Computed values

[PBEsol] SiO2: α-quartz with 1 C and 3 N added, and 2 O removed, structure e7e602: net change in energy since the start = -3.72 eV
[PBEsol+DMFT at 600 K, paramagnetic] Cs₂AgCrI₆ in R3̄m, No. 166: maximum instantaneous local moment along a single axis (DMFT) = 3.70 μB, largest persistent on-site moment along one axis in the paramagnetic DMFT solution = 3.5 μB, DMFT band gap in the paramagnetic phase = 0.7 eV
[r2SCAN (Freysoldt)] C dopant in Al₁₇Ga₂₈In₃N₄₈: (+/−) CTL depth = -0.0584 eV, correlation energy U of the defect center = 0.535 eV, photoionization energy = 0.969 eV
[DFT (PBEsol)] ordered Sc₀.₅In₀.₅N in P4/mmm, No. 123, pressure: 12 GPa (remark: without LO-TO splitting): maximum zone-center phonon frequency (no LO-TO splitting) = 555 1/cm